{"formula": "Ag5NiBr8", "sg": "Immm", "xc": "r²SCAN+U+rVV10", "volume [Å³ per atom]": 25.0}